According to r2SCAN+rVV10, hexagonal CrMoS<sub>4</sub> (P-6m2) (T = 300 K) has a lattice contribution to the thermal conductivity parallel to a of 79 W m⁻¹ K⁻¹, a κ<sub>ph</sub> ∥ b of 79 W m⁻¹ K⁻¹ and a phonon thermal conductivity parallel to c of 2.2 W m⁻¹ K⁻¹.

At the r²SCAN level, LaNiBi (F-43m) (at 300 K) shows a κ<sub>ph</sub> of 3.4 W m⁻¹ K⁻¹, an isotope-pure lattice thermal conductivity (LTC) of 3.4 W m⁻¹ K⁻¹, a lattice thermal conductivity of a polycrystal with 100 nm grains of 2.8 W m⁻¹ K⁻¹, a lattice thermal diffusivity of 2.1 mm²/s, an isochoric volumetric heat capacity of 1.61 MJ/(m³ K) and a heat-capacity-weighted anharmonic linewidth (% of frequency) of 2.0.

According to r2SCAN+rVV10, orthorhombic Tl<sub>2</sub>GeO<sub>3</sub> (Cmc2<sub>1</sub>) (T = 300 K) has a phonon thermal conductivity parallel to c of 1.7 W m⁻¹ K⁻¹.

According to r2SCAN+U, LaFe2SnO6 (P1) (at 300 K) has a κ<sub>ph</sub> of 4.4 W m⁻¹ K⁻¹, an isotope-pure lattice thermal conductivity (LTC) of 4.4 W m⁻¹ K⁻¹, a lattice thermal conductivity of a polycrystal with 100 nm grains of 2.7 W m⁻¹ K⁻¹, a lattice thermal diffusivity of 1.6 mm²/s, an isochoric volumetric heat capacity of 2.68 MJ/(m³ K) and a heat-capacity-weighted anharmonic linewidth (% of frequency) of 2.6.

At the r²SCAN level, Sc2SiS (R-3m) (at 300 K) (remark: metallic, and in good metals electrons carry most of the heat; the lattice part leaves out scattering by electrons, so may be too high) shows a κ<sub>ph</sub> of 15 W m⁻¹ K⁻¹, an isotope-pure lattice thermal conductivity (LTC) of 16 W m⁻¹ K⁻¹, a lattice thermal conductivity of a polycrystal with 100 nm grains of 12 W m⁻¹ K⁻¹, a lattice thermal diffusivity of 8.0 mm²/s, an isochoric volumetric heat capacity of 1.93 MJ/(m³ K) and a heat-capacity-weighted anharmonic linewidth (% of frequency) of 0.67.

According to r²SCAN, SD-Li<sub>2</sub>PO<sub>2</sub>N (T = 300 K) has a κ<sub>ph</sub> of 19 W m⁻¹ K⁻¹, an isotope-pure lattice thermal conductivity (LTC) of 19 W m⁻¹ K⁻¹, a lattice thermal conductivity of a polycrystal with 100 nm grains of 11 W m⁻¹ K⁻¹, a lattice thermal diffusivity of 6.9 mm²/s, an isochoric volumetric heat capacity of 2.71 MJ/(m³ K) and a heat-capacity-weighted anharmonic linewidth (% of frequency) of 1.0.

According to r²SCAN, SmBS3 (Pna21) (at 300 K) has a lattice contribution to the thermal conductivity parallel to a of 1.6 W m⁻¹ K⁻¹, a κ<sub>ph</sub> ∥ b of 1.4 W m⁻¹ K⁻¹ and a phonon thermal conductivity parallel to c of 1.9 W m⁻¹ K⁻¹.

At the r2SCAN+rVV10 level, tetragonal SrAl<sub>2</sub>Te<sub>4</sub> (I422) (T = 600 K) shows a κ<sub>ph</sub> of 0.85 W m⁻¹ K⁻¹, an isotope-pure lattice thermal conductivity (LTC) of 0.85 W m⁻¹ K⁻¹, a lattice thermal conductivity of a polycrystal with 100 nm grains of 0.74 W m⁻¹ K⁻¹, a lattice thermal diffusivity of 0.68 mm²/s, an isochoric volumetric heat capacity of 1.24 MJ/(m³ K) and a heat-capacity-weighted anharmonic linewidth (% of frequency) of 3.3.

At the r²SCAN level, orthorhombic BaLu<sub>2</sub>O<sub>4</sub> (Cmcm) (T = 600 K) shows a lattice contribution to the thermal conductivity parallel to a of 4.7 W m⁻¹ K⁻¹, a κ<sub>ph</sub> ∥ b of 3.1 W m⁻¹ K⁻¹ and a phonon thermal conductivity parallel to c of 3.0 W m⁻¹ K⁻¹.

According to r²SCAN, half-Heusler ScPdBi (T = 300 K) has a κ<sub>ph</sub> of 9.2 W m⁻¹ K⁻¹, an isotope-pure lattice thermal conductivity (LTC) of 9.2 W m⁻¹ K⁻¹, a lattice thermal conductivity of a polycrystal with 100 nm grains of 4.6 W m⁻¹ K⁻¹, a lattice thermal diffusivity of 5.2 mm²/s, an isochoric volumetric heat capacity of 1.76 MJ/(m³ K) and a heat-capacity-weighted anharmonic linewidth (% of frequency) of 0.66.

According to r2SCAN+U, monoclinic Sr<sub>2</sub>FePtO<sub>6</sub> (P2<sub>1</sub>/c) (T = 600 K) has a κ<sub>ph</sub> of 1.5 W m⁻¹ K⁻¹, an isotope-pure lattice thermal conductivity (LTC) of 1.5 W m⁻¹ K⁻¹, a lattice thermal conductivity of a polycrystal with 100 nm grains of 1.4 W m⁻¹ K⁻¹, a lattice thermal diffusivity of 0.48 mm²/s, an isochoric volumetric heat capacity of 3.21 MJ/(m³ K) and a heat-capacity-weighted anharmonic linewidth (% of frequency) of 7.7.

According to r2SCAN+U, Ba3Co2RuO9 (Cm) (at 300 K) has a κ<sub>ph</sub> of 4.1 W m⁻¹ K⁻¹, an isotope-pure lattice thermal conductivity (LTC) of 4.1 W m⁻¹ K⁻¹, a lattice thermal conductivity of a polycrystal with 100 nm grains of 3.0 W m⁻¹ K⁻¹, a lattice thermal diffusivity of 1.7 mm²/s, an isochoric volumetric heat capacity of 2.50 MJ/(m³ K) and a heat-capacity-weighted anharmonic linewidth (% of frequency) of 2.0.